First-principles data

Formula  Space group  Functional  Result
C14 Laves phase ErOs₂  -  r²SCAN  average net Bader charge per Er atom 1.59 e; average net Bader charge per Os atom -0.80 e
orthorhombic Al₆Cu₆Ti  Immm, No. 71  r²SCAN  average net Bader charge per Ti atom 1.17 e; average net Bader charge per Cu atom -1.25 e; average net Bader charge per Al atom 1.06 e
Ba2MgV2Si4O14  P1  r²SCAN+U  average net Bader charge per Ba atom 1.66 e; average net Bader charge per Mg atom 1.76 e; average net Bader charge per V atom 1.88 e; average net Bader charge per Si atom 3.32 e; average net Bader charge per O atom -1.58 e
monoclinic C₁₂H₁₆N₆O₆  P2₁/c, No. 14  r²SCAN+rVV10  average net Bader charge per C atom 0.62 e; average net Bader charge per H atom 0.08 e; average net Bader charge per O atom -0.72 e; average net Bader charge per N atom -0.74 e
rhombohedral GaMg₂O₆V  R3, No. 146  r²SCAN  average net Bader charge per Mg atom 1.76 e; average net Bader charge per Ga atom 1.95 e; average net Bader charge per V atom 2.35 e; average net Bader charge per O atom -1.30 e
hexagonal Mo₆SrTe₆  P-6, No. 174  r²SCAN+rVV10  average net Bader charge per Sr atom 1.48 e; average net Bader charge per Mo atom 0.47 e; average net Bader charge per Te atom -0.71 e
tetragonal ISe₂Tl₅  I4/mcm, No. 140  r²SCAN+rVV10  average net Bader charge per Tl atom 0.47 e; average net Bader charge per Se atom -0.90 e; average net Bader charge per I atom -0.58 e
tetragonal Li₃Pd₄Sb  I4/mmm, No. 139  r²SCAN  average net Bader charge per Li atom 0.85 e; average net Bader charge per Pd atom -0.73 e; average net Bader charge per Sb atom 0.38 e
RaFe2Se4  I4/m  r²SCAN+rVV10  average net Bader charge per Ra atom 1.56 e; average net Bader charge per Fe atom 0.91 e; average net Bader charge per Se atom -0.85 e
monoclinic Sb₃Se₆Sn  P2₁/m, No. 11  r²SCAN+rVV10  average net Bader charge per Sn atom 0.97 e; average net Bader charge per Sb atom 1.02 e; average net Bader charge per Se atom -0.67 e
cubic AuBiPd₆  Fm-3m, No. 225  r²SCAN  average net Bader charge per Pd atom -0.10 e; average net Bader charge per Au atom -0.17 e; average net Bader charge per Bi atom 0.76 e
tetragonal AsCaPt₃  I4mm, No. 107  r²SCAN  average net Bader charge per Ca atom 1.46 e; average net Bader charge per Pt atom -0.55 e; average net Bader charge per As atom 0.20 e
Sr3In2Sn4  C2/m  r²SCAN  average net Bader charge per Sr atom 1.38 e; average net Bader charge per In atom -0.14 e; average net Bader charge per Sn atom -0.96 e
monoclinic AsBrCd  P2₁/m, No. 11  r²SCAN+rVV10  average net Bader charge per Cd atom 0.76 e; average net Bader charge per As atom -0.23 e; average net Bader charge per Br atom -0.52 e
orthorhombic AsCoNi  Pnma, No. 62  r²SCAN  average net Bader charge per Co atom 0.07 e; average net Bader charge per Ni atom 0.23 e; average net Bader charge per As atom -0.30 e
ScNi2In  Pmma  r²SCAN  average net Bader charge per Sc atom 1.53 e; average net Bader charge per Ni atom -0.57 e; average net Bader charge per In atom -0.39 e